When Au4Zn2Ga (space group Cmcm) is calculated with r²SCAN, the colour CIELAB (L*) is 89, the colour CIELAB (a*) is 1, the colour CIELAB (b*) is 2 and the colour CIELAB (C*) is 2.
We ran r2SCAN+rVV10 on Ra4SbBr4 (space group C2/m) and found that its colour CIELAB (L*) is 45, its colour CIELAB (a*) is -8, its colour CIELAB (b*) is -2 and its colour CIELAB (C*) is 8.
We ran GGA-PBEsol on MoGe₂C₃ (space group P3m1) (on the lattice of MoSi2C3) and found that its lowest optical phonon at the zone centre (negative if imaginary) is 77.46 cm⁻¹.
When thallium lanthanum cerium selenide (Tl₂LaCeSe₄) (space group P2/m) is calculated with r2SCAN+rVV10, the nearest neighbours (Ce–Se) is 2.99 Å, the nearest neighbours (La–Se) is 3.01 Å and the nearest neighbours (Tl–Se) is 3.32 Å.
We ran r²SCAN on the Mn-Pd-Pt compound MnPd₄Pt₄ (space group I4/mmm) and found that its field gradient Vzz (Mn) is -0.79 ×10²¹ V/m², its field gradient's asymmetry (Mn) is 0.00, its quadrupole coupling size (Mn) is 6.33 MHz, its highest NQR line (Mn) is 1.90 MHz, its field gradient Vzz (Pd) is 1.59 ×10²¹ V/m² and its field gradient's asymmetry (Pd) is 0.68.
When rubidium lithium iridium oxide (RbLi₆IrO₆) (space group R-3m) is calculated with r2SCAN shifted to the HSE06 gap, the calculated onset above band gap is 0.11 eV, the onset of direct absorption at 10 per μm is 1.84 eV, the direct absorption at 589 nm is 6.0 per μm and the efficiency of an ideal solar cell 0.5 μm thick by direct absorption is 19.1 %.
We ran r2SCAN with HSE06 band edges on V_Y in yttrium molybdenum boride (YMoB₄) (space group Pbam) (in the growth that favours it most) (remark: further charges may be stable) and found that its formation energy with Fermi level at valence band top (charge -2) is 4.92 eV and its formation energy with Fermi level at valence band top (charge -3) is 5.41 eV.
When the Ba-Y-Pd-In compound BaYPd₄In₂ (space group P-6m2) is calculated with r²SCAN, the unscreened plasma energy of free electrons is 4.85 eV, the least unscreened plasma energy over polarisations is 2.62 eV, the lowest plasmon is 9.83 eV, the plasmonic quality −ε1/ε2 at 633 nm is 0.37, the sunlight absorbed by an opaque piece is 37 % and the daylight through a 10 nm film is 47 %.
When zirconium iridium copper silicide (Zr₂Ir₃CuSi₄) (space group P-4m2) (+1% biaxial strain in the (001) plane) is calculated with HSE, the calculated band gap is 0.00 eV.
When Gd3MnI3 (space group P21/m) is calculated with r2SCAN+rVV10, the electrons per atom (filled shells, Gd 5d) is 2.2, the band centre from the Fermi level (filled shells, Gd 5d) is -2.49 eV, the electrons per atom (filled shells, Gd 4f) is 7.0, the band centre from the Fermi level (filled shells, Gd 4f) is -6.13 eV, the electrons per atom (filled shells, Mn 3d) is 5.6 and the band centre from the Fermi level (filled shells, Mn 3d) is -2.71 eV.
When zirconium nickel antimonide (Zr₃Ni₃Sb₄) (space group I-43d) is calculated with r²SCAN, the mean Bader basin volume (Zr) is 14.8 Å³, the mean Bader basin volume (Ni) is 14.9 Å³ and the mean Bader basin volume (Sb) is 24.7 Å³.
We ran r²SCAN on the Y-Pd-Al compound YPd₂Al₉ (space group I4₁/amd) and found that its electrons per atom (filled shells, Y 4d) is 2.1, its band centre from the Fermi level (filled shells, Y 4d) is -2.56 eV, its electrons per atom (filled shells, Pd 4d) is 9.3, its band centre from the Fermi level (filled shells, Pd 4d) is -4.83 eV, its electrons per atom (filled shells, Al 3p) is 2.2 and its band centre from the Fermi level (filled shells, Al 3p) is -4.41 eV.